Simulation summary

orthorhombic IrRuFe [Amm2], transition: Néel; PBE force theorem, Monte Carlo; Néel temperature by the force theorem 584 K